First-principles data

Crystal & Space group & Method & Remark & Result \\
\hline
InB3Sb2As2 & No. 160 & PET-OMAD-S (machine-learned potential) & - & unit cell volume (hexagonal axes) 454.0 Å³; number of atoms in the cell 24 \\
VAl31Bi16Sb16 & No. 5 & r²SCAN+rVV10 & - & unit cell volume (128 atoms) 3903 Å³ \\
spinel ZnGa2O4 & Fd-3m & GFN1-xTB (tight binding) & - & unit cell volume 654.3 Å³; number of formula units Z 8; volume per atom 11.68 Å³ \\
Y2O2IBr & P4mm & r²SCAN+rVV10 & - & unit cell volume 131.3 Å³; number of atoms in the cell 6 \\
W3SnS6Se2 & P3m1 & GFN1-xTB (tight binding) & doubtful: it relaxed to a cell whose proportions differ from the given one's by over 8% & unit cell volume (Z = 1) 208.3 Å³ \\
LiTi2O4 spinel & - & revPBE & - & unit cell volume (Z = 8) 615.4 Å³ \\
SrLi2Pt & No. 63 & DFT-PBEsol & - & unit cell volume 351.9 Å³; number of atoms in the cell 16 \\
hcp Cu & - & DFT-PBE & - & unit cell volume (2 atoms) 23.76 Å³ \\
AlSi3C3N & No. 156 & DFT-r2SCAN & - & unit cell volume (Z = 1) 82.80 Å³ \\
SrTeO4 & No. 60 & MACE-MPA-0 (machine-learned potential) & - & unit cell volume 383.5 Å³; number of atoms in the cell 24 \\
V3NbO10 & No. 38 & PET-OMat-S (machine-learned potential) & - & unit cell volume (Z = 2) 433.1 Å³ \\
HfMoCN & No. 157 & DFT-PBEsol & - & unit cell volume 140.2 Å³; number of atoms in the cell 12 \\
La6Bi3PSe2 & C2/m & PET-MAD-S 1.6 (machine-learned potential) & - & unit cell volume 776.2 Å³; number of atoms in the cell 24 \\
Hf2GeN4 & No. 164 & DFT-r2SCAN & - & unit cell volume (Z = 1) 95.88 Å³; volume per atom 13.70 Å³ \\
body-centered cubic Ag & - & DFT (LDA) & - & unit cell volume 32.55 Å³; number of atoms in the cell 2 \\
Ti4ZrTe10 & No. 164 & r²SCAN+D3(BJ) & - & unit cell volume 414.6 Å³; number of formula units Z 1 \\